At the r²SCAN level, Al4Zr2C5 (space group R-3m, No. 166) shows a 50 K vibrational entropy of 3 J/(mol K), a 100 K vibrational entropy of 24 J/(mol K), a 200 K vibrational entropy of 90 J/(mol K), a 298 K vibrational entropy of 157 J/(mol K), a 600 K vibrational entropy of 312 J/(mol K) and a 1000 K vibrational entropy of 443 J/(mol K).

According to r²SCAN, molybdenum hemicarbide (Mo2C) (space group P-31m, No. 162) has a constant-volume heat capacity at 50 K of 11.1 J/(mol K), a constant-volume heat capacity at 100 K of 30.9 J/(mol K), a constant-volume heat capacity at 200 K of 49.5 J/(mol K), a constant-volume heat capacity at 298 K of 59.1 J/(mol K), a constant-volume heat capacity at 600 K of 69.9 J/(mol K) and a constant-volume heat capacity at 1000 K of 72.9 J/(mol K). In the lab, Mo2C (phase not stated) shows a heat capacity of 60.21 J/(mol K) (298.15 K).